DFT results

| crystal | space group | method | result |
|---|---|---|---|
| Cs5MnS3I | P1 | PBE | cell volume V (Z = 1) 481.8 Å³; volume per atom 48.18 Å³ |
| TlGaSnSe4 | P2 | r2SCAN | cell volume V (7 atoms) 216.4 Å³ |
| HgBr2 | P3m1 | rVV10 | cell volume V 271.7 Å³; number of formula units Z 3 |
| HgTe | F-43m | PBEsol | cell volume V (8 atoms) 276.8 Å³ |
| WAl12 | Im-3 | PET-OMat-S (machine-learned potential) | cell volume V 437.9 Å³; number of atoms in the cell 26 |
| Zn2Ru2O5 | C2/m | r2SCAN | cell volume V 385.2 Å³; number of atoms in the cell 36; volume per atom 10.70 Å³ |
| Al2PAs | Pmc21 | GFN1-xTB (tight binding) | cell volume V 171.5 Å³; number of formula units Z 2 |
| Li4H16AsP3C4O12 | P1 | r2SCAN+rVV10 | cell volume V 394.3 Å³; number of atoms in the cell 40 |
| α-cristobalite SiO2 | P41212 | BKS (force field) | cell volume V (12 atoms) 158.1 Å³ |
| LiBaAlSb2 | I-4m2 | PBEsol | cell volume V 271.2 Å³; number of formula units Z 2 |
| Mg4Ni2MnO8 | Pmmn | r2SCAN+U | cell volume V (30 atoms) 292.2 Å³; volume per atom 9.740 Å³ |
| ZnBeO2 | I-42d | HSEsol | cell volume V (Z = 4) 140.5 Å³ |
| ScAlGe | Cmcm | PET-MAD-S 1.6 (machine-learned potential) | cell volume V (Z = 4) 214.5 Å³; volume per atom 17.88 Å³ |
| Ba2HfTe4 | Pbam | r2SCAN+rVV10 | cell volume V 525.4 Å³; number of atoms in the cell 14 |
| ScAgGe | P-62m | r2SCAN | cell volume V 165.4 Å³; number of atoms in the cell 9 |
| NiPdSi2 | P21 | PBEsol | cell volume V (8 atoms) 101.0 Å³ |
| Lu2Co7 | R-3m | r2SCAN | cell volume V (hexagonal axes, Z = 6) 745.7 Å³ |
| FeSc2Ga2O6N | P63mc | r2SCAN+U | cell volume V (Z = 2) 267.6 Å³; volume per atom 11.15 Å³ |
| Zr2TiGeO8 | C222 | PET-OMAD-S (machine-learned potential) | cell volume V 301.1 Å³; number of formula units Z 2; volume per atom 12.55 Å³ |
| V2MoAu | P4/mmm | PET-MAD-S 1.6 (machine-learned potential) | cell volume V (Z = 1) 59.38 Å³ |
| ordered SnS0.25Te0.75 | Pm | PBE | cell volume V 258.0 Å³; number of atoms in the cell 8; volume per atom 32.25 Å³ |
| K2S | Fm-3m | SCAN | cell volume V (Z = 4) 400.2 Å³ |
| Y4HfN3Cl4 | R-3m | r2SCAN+D4 | cell volume V (hexagonal axes, 36 atoms) 673.6 Å³ |
| cubic Ba2BiTaO6 | Fm-3m | PBE | cell volume V (40 atoms) 659.6 Å³; volume per atom 16.49 Å³ |